Computed values

1. SrCd15O16 in Im-3m: HSE crystallographic density D_x 7.95 g/cm^3, energy relative to competing phases 3 meV per atom
2. CdSe3TeZn3 in Pm: HISS theoretical bandgap energy 2.16 eV
3. Cl4Cs2Eu in I4/mmm: HSE theoretical E_g (direct) 2.92 eV
4. B2 calcium telluride: r²SCAN+rVV10 DOS effective mass m_d* of the conduction band 0.90 mₑ, CB effective density of states at 300 K 2.1e+19 cm^-3, E_CB2 − E_CB1 2.35 eV, effective hole mass 0.25 mₑ, hole DOS mass m_dh 0.66 mₑ, effective density of states in the valence band at 300 K 1.3e+19 cm^-3
5. AgAlMg2 in Amm2: r²SCAN NN Ag–Al separation 2.67 Å, NN Mg–Ag separation 2.86 Å, NN Mg–Al separation 2.88 Å
6. half-Heusler TiCoAs in F-43m: r²SCAN ratio of bulk modulus to shear modulus 1.77, P-wave velocity V_P 6.66 km s⁻¹, transverse elastic wave velocity v_t 3.78 km s⁻¹, Debye velocity 4.20 km s⁻¹, T_D 515 K, κ_min 1.3 W m⁻¹ K⁻¹
7. Mg5Ir6Al in Immm: PET-OMat-S (machine-learned potential) B_0 152 GPa
8. GeSi3 in I-42d, uniaxially strained by +1.5% along [100]: MACE-MPA-0 (machine-learned potential) lowest zone-center optical phonon frequency (negative if imaginary) 123.9 cm^-1
9. Mn3O14P4 in P1: r²SCAN+U stiffness matrix element C44 36.1 GPa, stiffness matrix element C55 21.9 GPa, stiffness matrix element C66 44.1 GPa, stiffness matrix element C14 2.5 GPa, stiffness matrix element C15 36.5 GPa, stiffness matrix element C16 6.3 GPa
10. Hf2IrPd in C2/m: r²SCAN N(E_F) with SOC 0.64 per eV per atom
11. InSeSn in P-3m1: r²SCAN+rVV10 monolayer work function 4.68 eV, monolayer thickness t (top to bottom atomic plane) 9.00 Å, layer strain upon isolation from the bulk -0.5 %, interlayer distance in the bulk crystal 11.94 Å, min. interlayer contact length 3.88 Å
12. AgAlTe4Zn2 in I-42m, T = 300 K: r²SCAN+rVV10 phonon frequency below which 50% of the heat is carried for a grain size of 100 nm 40 cm^-1, phonon frequency below which 90% of the heat is carried for a grain size of 100 nm 95 cm^-1
13. CuGa2Zr in P4/mmm, at 1.5 GPa: PET-MAD-S 1.6 (machine-learned potential) (remark: without LO-TO splitting) highest optical phonon frequency at Γ 261 cm^-1
14. barium sulfate (BaSO4) in Pnma, (1 0 1) surface plane, top layer Ba, then 2 O, from the bulk band edges: HSE surface ionisation energy 6.66 eV
15. C4H6N4O in P2_1/c: r²SCAN with spin–orbit coupling SOC-corrected r2SCAN band gap 3.82 eV
16. Ga2S2Se2Zn in C2, conduction electrons: r²SCAN with spin–orbit coupling maximum power factor divided by relaxation time at 300 K 2.6 ×10¹⁰ W/(m K² s), maximum power factor divided by relaxation time at 600 K 10 ×10¹⁰ W/(m K² s), maximum power factor divided by relaxation time at 900 K 23 ×10¹⁰ W/(m K² s)
17. Al2BiGaO6 in C2/c: r²SCAN DOS effective mass m_d* of the conduction band 3.3 mₑ, CB effective density of states at 300 K 1.5e+20 cm^-3, E_CB2 − E_CB1 0.81 eV, effective hole mass 3.9 mₑ, hole DOS mass m_dh 6.6 mₑ, effective density of states in the valence band at 300 K 4.3e+20 cm^-3
18. MoS8W2Zr in P3m1, in the W2TiMoS8 lattice: rev-vdW-DF2 theoretical bandgap energy 0.00 eV
19. In2NiY6 in P-62m, (0001) surface plane, top layer Y3Ni, then Y3In2 and, on the other side, top layer Y3In2, then Y3Ni: r²SCAN average surface formation energy 1.09 J/m^2, mean direction-averaged surface stress (tensile positive) 1.3 N/m
20. Ni3P(110) (I-4)/SiC(110) (F-43m) stack: r²SCAN+rVV10 shortest film–substrate distance 1.91 Å, interface dipole -0.296 eV
21. AcSF in P4/nmm, Mg on Ac's site: r²SCAN with HSE06 band edges (remark: further charges may be stable) E_ZPL (electron capture, initial charge 0) 2.16 eV, reorganisation energy λ for electron capture by a centre of charge 0 0.94 eV, ⟨ħω⟩ (e⁻ capture, initial q = 0) 25 meV, lower-bound Huang-Rhys factor for capture of an electron by the defect with charge 0 38.1, configuration-coordinate crossing-point barrier for electron capture by the 0 charge state 0.40 eV, PL peak position for radiative electron capture by the 0 charge state 1.22 eV
22. wurtzite cadmium telluride: LDA lowest zone-center optical phonon frequency (negative if imaginary) 27.29 cm^-1
23. K2PbPuCl8 in P2/m: r²SCAN+U opposite-spin valence band edge below the VBM 0.05 eV, onset of opposite-spin states above the bottom of the conduction band 1.08 eV
24. NS4Se3Y8 in R-3m: r²SCAN NN Y–N separation 2.52 Å, NN Y–S separation 2.70 Å, NN Y–Se separation 2.85 Å